r2SCAN+U predicts that Mn2VSbO6 in P21/c (at 600 K) has a κ_ph of 2.7 W/(m K), a lattice thermal conductivity without isotope scattering of 2.7 W/(m K), a phonon thermal conductivity κ_ph in grains of size 100 nm of 2.3 W/(m K), a thermal diffusivity of the lattice of 0.75 mm²/s, a constant-volume heat capacity of 3.56 MJ/(m³ K) and a heat-capacity-weighted anharmonic linewidth-to-frequency ratio in percent of 5.7. r2SCAN predicts that Ca₂TiO₄ (calcium titanium oxide) in Pnma (at 600 K) has an a-axis lattice thermal conductivity of 2.3 W/(m K), a phonon thermal conductivity along b of 3.8 W/(m K) and a lattice thermal conductivity along the c axis of 3.8 W/(m K). r2SCAN gives RuAsP in Pmn2₁ (at 300 K) an a-axis lattice thermal conductivity of 34 W/(m K), a phonon thermal conductivity along b of 30 W/(m K) and a lattice thermal conductivity along the c axis of 33 W/(m K). r2SCAN predicts that Ni4B3 in C2/c (at 600 K) (remark: metallic, and in good metals electrons carry most of the heat; by PBEsol, their part is 22 W/(m K) at 300 K; the lattice part leaves out scattering by electrons, so may be too high) has an a-axis lattice thermal conductivity of 3.9 W/(m K), a phonon thermal conductivity along b of 3.0 W/(m K) and a lattice thermal conductivity along the c axis of 2.7 W/(m K). r2SCAN+U gives cobalt blue (Al₂CoO₄) (at 600 K) a κ_ph of 13 W/(m K), a lattice thermal conductivity without isotope scattering of 13 W/(m K), a phonon thermal conductivity κ_ph in grains of size 100 nm of 9.4 W/(m K), a thermal diffusivity of the lattice of 3.3 mm²/s, a constant-volume heat capacity of 3.91 MJ/(m³ K) and a heat-capacity-weighted anharmonic linewidth-to-frequency ratio in percent of 1.9. r2SCAN gives In2S3 in I41/amd (at 600 K) an a-axis lattice thermal conductivity of 1.2 W/(m K), a phonon thermal conductivity along b of 1.2 W/(m K) and a lattice thermal conductivity along the c axis of 1.3 W/(m K). r2SCAN gives TaCaO₂N in Pmc2₁ (at 600 K) an a-axis lattice thermal conductivity of 2.5 W/(m K), a phonon thermal conductivity along b of 2.1 W/(m K) and a lattice thermal conductivity along the c axis of 2.9 W/(m K). r2SCAN predicts that ZrRuIrGa intermetallic in F-43m (at 300 K) has a κ_ph of 11 W/(m K), a lattice thermal conductivity without isotope scattering of 12 W/(m K), a phonon thermal conductivity κ_ph in grains of size 100 nm of 7.9 W/(m K), a thermal diffusivity of the lattice of 4.5 mm²/s, a constant-volume heat capacity of 2.52 MJ/(m³ K) and a heat-capacity-weighted anharmonic linewidth-to-frequency ratio in percent of 0.45.